Computed values

- lead protactinium molybdenum oxide Pb₂PaMoO₆ (C2/m, no. 12): r²SCAN+U density of states effective mass for electrons 0.41 mₑ, CB effective density of states at 300 K 6.6e+18 cm^-3, energy of the next same-spin conduction band above the lowest conduction band 0.56 eV, hole effective mass mp* 2.5 mₑ, hole DOS mass mdh 4.0 mₑ, VB effective density of states at 300 K 2e+20 cm^-3
- GaSb–InAs₀.₅₆₂₅P₀.₁₈₇₅Sb₀.₂₅ heterointerface on a (001) InAs substrate: HSE06 with spin–orbit coupling conduction band step from GaSb to InAs₀.₅₆₂₅P₀.₁₈₇₅Sb₀.₂₅ -0.768 eV, valence band step from InAs₀.₅₆₂₅P₀.₁₈₇₅Sb₀.₂₅ to GaSb 0.354 eV, calculated band gap Eg of GaSb 0.610 eV, calculated band gap Eg of InAs₀.₅₆₂₅P₀.₁₈₇₅Sb₀.₂₅ 0.196 eV
- Ba(110)/rock salt-structured TiC(110) interface: r²SCAN+rVV10 separation between the metal and substrate slabs 2.24 Å
- ScAlCO (R3̄m, no. 166): DFT (r2SCAN) heat of formation -1.9 eV atom⁻¹